First-principles data

intermetallic SrMgAg$_4$Al$_2$ (No. 166) by r2SCAN -> N(E$_F$) 0.38 per eV per atom